[r2SCAN+rVV10] NaCuSc2Cl8 in P-1, no. 2: electron effective mass = 2.00 electron masses
[r2SCAN+rVV10] Sr3PBr3 in I4132, no. 214: electron effective mass = 0.63 electron masses
[r2SCAN+rVV10] PbSn3S4 in Pm, no. 6: electron effective mass = 0.22 electron masses
[r2SCAN] Ca3Fe4P4 in I-43m, no. 217: electron effective mass = 1.80 electron masses